Calculated properties

r²SCAN run on Hf-Ti-Mn-Ir compound HfTiMnIr [#216] finished: unit-cell volume (Z = 4) = 243.8 Å³
SevenNet-l3i5 (machine-learned potential) run on Ag2AuIn2Sb2 [P-1] finished: unit-cell volume = 176.1 Å³, number of atoms in the cell = 7, volume per atom = 25.15 Å³
GGA-PBEsol run on zirconium titanium silicide (ZrTiSi2) [#31] finished: unit-cell volume = 127.2 Å³, number of formula units Z = 2
r2SCAN+D3(BJ) run on Hf3Zr3S2Se10 [#8] finished: unit-cell volume = 895.8 Å³, number of formula units Z = 2